Computed values

C16H28N2O5 in P1 was studied in r²SCAN + spin-orbit coupling, where its spin splitting of the valence band equals 0.00 meV and its magnitude of the conduction-band spin splitting equals 0.00 meV.
CaZnAl2 in Cmcm was studied in r2SCAN meta-GGA, where its real dielectric function ε_1(633 nm) equals -2.5 and its imaginary part of the dielectric function at 633 nm equals 30.